Simulation summary

PBE run on 6H-SiC [P63mc] finished: density ρ = 3.17 g cm⁻³, formation energy ΔE_cp relative to the most competing phases = -204 meV per atom, cohesive energy = 6.41 eV/atom [lab value: density = 3210 kg/m³, or 3.21 g/cm³ (6H, 300 K), cohesive energy = 6.34 eV per atom (6H)]
r2SCAN run on LiAgCuO2 [C2/m] finished: density ρ = 6.37 g cm⁻³, formation energy ΔE_cp relative to the most competing phases = 26 meV per atom, cohesive energy = 3.80 eV/atom
r2SCAN run on C11b Zr2Pd finished: density ρ = 7.99 g cm⁻³, formation energy ΔE_cp relative to the most competing phases = -37 meV per atom, cohesive energy = 5.65 eV/atom, N(E_F) = 0.61 per eV per atom [lab value: Zr2Pd (amorphous): density = 7.84 g/cm³ (melt-spun metallic glass, nominal composition)]
r2SCAN+rVV10 run on Rb5OI2Br [P4mm, #99] finished: density ρ = 3.57 g cm⁻³, formation energy ΔE_cp relative to the most competing phases = 23 meV per atom, cohesive energy = 2.85 eV/atom
r2SCAN run on SrP4O11 [P1, #1] finished: density ρ = 2.66 g cm⁻³, formation energy ΔE_cp relative to the most competing phases = 36 meV per atom, cohesive energy = 5.35 eV/atom
r2SCAN+rVV10 run on Rb3Mn2As2Cl [Cmcm, #63] finished: density ρ = 3.84 g cm⁻³, cohesive energy = 3.14 eV/atom
r2SCAN+rVV10 run on Tl2GdO2Cl [P-3m1, #164] finished: density ρ = 8.66 g cm⁻³, formation energy ΔE_cp relative to the most competing phases = 129 meV per atom, cohesive energy = 4.69 eV/atom
r2SCAN run on Co8Ge [I4/mmm] finished: density ρ = 9.02 g cm⁻³, cohesive energy = 4.61 eV/atom, N(E_F) = 0.64 per eV per atom
r2SCAN run on BaTiO2F2 [Cc, #9] finished: density ρ = 4.93 g cm⁻³, formation energy ΔE_cp relative to the most competing phases = 33 meV per atom, cohesive energy = 6.08 eV/atom
r2SCAN run on RaCaPb2F8 [P4/mmm] finished: density ρ = 6.66 g cm⁻³, formation energy ΔE_cp relative to the most competing phases = 41 meV per atom, cohesive energy = 4.67 eV/atom
PBE run on Ta2CoB2 [P4/mbm, #127] finished: density ρ = 13.08 g cm⁻³, formation energy ΔE_cp relative to the most competing phases = 45 meV per atom, cohesive energy = 7.42 eV/atom, N(E_F) = 0.41 per eV per atom
r2SCAN run on PuOF [P4/nmm] finished: density ρ = 10.29 g cm⁻³, cohesive energy = 6.14 eV/atom [lab value: PuOF (tetragonal): density = 9.76 g/cm³ (293 K)]
r2SCAN+rVV10 run on Cu2MnS2 [P-3m1] finished: density ρ = 5.40 g cm⁻³, cohesive energy = 4.10 eV/atom
r2SCAN run on ThPt5Si [R-3m, #166] finished: density ρ = 16.74 g cm⁻³, cohesive energy = 6.42 eV/atom, N(E_F) = 0.283 per eV per atom
r2SCAN+rVV10 run on Rb4RaAs2 [I2_12_12_1, #24] finished: density ρ = 4.26 g cm⁻³, formation energy ΔE_cp relative to the most competing phases = 42 meV per atom, cohesive energy = 2.18 eV/atom
r2SCAN+rVV10 run on Ca2AsN3 [C2/m, #12] finished: density ρ = 4.48 g cm⁻³, formation energy ΔE_cp relative to the most competing phases = 391 meV per atom, cohesive energy = 4.13 eV/atom
r2SCAN run on Heusler Ru2TiGa [Fm-3m] finished: density ρ = 9.54 g cm⁻³, cohesive energy = 5.71 eV/atom, N(E_F) = 0.79 per eV per atom
r2SCAN run on Ca2ZrO4 [Pbam] finished: density ρ = 4.22 g cm⁻³, formation energy ΔE_cp relative to the most competing phases = -7 meV per atom, cohesive energy = 6.53 eV/atom
r2SCAN+D4 run on SiIF5 [Cm, #8] finished: density ρ = 3.16 g cm⁻³
r2SCAN+U run on K2CuMoF6 [P2_1/c, #14] finished: density ρ = 3.82 g cm⁻³, formation energy ΔE_cp relative to the most competing phases = 86 meV per atom
r2SCAN+rVV10 run on BaHgSe2 [Pnma] finished: density ρ = 6.60 g cm⁻³, cohesive energy = 3.43 eV/atom
r2SCAN run on Nb4CuSi [P4/mcc, #124] finished: density ρ = 7.93 g cm⁻³, formation energy ΔE_cp relative to the most competing phases = 52 meV per atom, cohesive energy = 6.00 eV/atom, N(E_F) = 0.85 per eV per atom
PBE run on CeB8 [R-3m, #166] finished: density ρ = 5.10 g cm⁻³, formation energy ΔE_cp relative to the most competing phases = 239 meV per atom, cohesive energy = 6.20 eV/atom, N(E_F) = 0.23 per eV per atom
PBEsol run on ScCo3B2 [P6/mmm, #191] finished: density ρ = 6.79 g cm⁻³, N(E_F) = 0.46 per eV per atom
r2SCAN run on BeThO3 [Pm-3m, #221] finished: density ρ = 9.94 g cm⁻³, formation energy ΔE_cp relative to the most competing phases = 395 meV per atom, cohesive energy = 6.96 eV/atom
r2SCAN run on Li7NiMo2O10 [P-1, #2] finished: density ρ = 4.32 g cm⁻³, formation energy ΔE_cp relative to the most competing phases = 32 meV per atom, cohesive energy = 4.91 eV/atom
r2SCAN run on Li3Nb2B6 [P-6m2, #187] finished: density ρ = 3.61 g cm⁻³, cohesive energy = 5.50 eV/atom, N(E_F) = 0.27 per eV per atom
r2SCAN run on Ru2TaIn [Fm-3m, #225] finished: density ρ = 13.04 g cm⁻³, cohesive energy = 6.17 eV/atom, N(E_F) = 0.044 per eV per atom
PBE run on ReOs [P-6m2, #187] finished: density ρ = 21.44 g cm⁻³, formation energy ΔE_cp relative to the most competing phases = -12 meV per atom, cohesive energy = 8.21 eV/atom, N(E_F) = 0.65 per eV per atom
r2SCAN run on BiTiRuO6 [P312, #149] finished: density ρ = 6.63 g cm⁻³, formation energy ΔE_cp relative to the most competing phases = -3 meV per atom, cohesive energy = 5.27 eV/atom
r2SCAN+D4 run on BiAl2I7 [P21/m] finished: density ρ = 4.39 g cm⁻³, formation energy ΔE_cp relative to the most competing phases = 70 meV per atom
r2SCAN run on Eu2NiCuAs2 [Pc, #7] finished: density ρ = 7.82 g cm⁻³, formation energy ΔE_cp relative to the most competing phases = 23 meV per atom, cohesive energy = 4.06 eV/atom, N(E_F) = 0.89 per eV per atom